Computed values

monoclinic Al<sub>3</sub>GaO<sub>6</sub> (space group Pc), +2% uniaxial strain along [010], other dimensions held by r2SCAN (remark: without LO-TO splitting) → top optical phonon 763 cm⁻¹
cubic Y<sub>3</sub>In<sub>5</sub>O<sub>12</sub> (space group Ia-3d) by r2SCAN (remark: without LO-TO splitting) → top optical phonon 686 cm⁻¹
trigonal Cd<sub>3</sub>HgZn<sub>2</sub>S<sub>6</sub> (space group P3m1) by PET-OMat-S (machine-learned potential) (remark: without LO-TO splitting) → top optical phonon 309 cm⁻¹
monoclinic CsRbHgBr<sub>4</sub> (space group P2<sub>1</sub>/m) by r²SCAN+rVV10 (remark: has imaginary modes; without LO-TO splitting) → top optical phonon 176 cm⁻¹